Calculated properties

tetragonal ZrCrPt6 (P4/mmm) / r²SCAN / magnetic moment: 0.00 μB per atom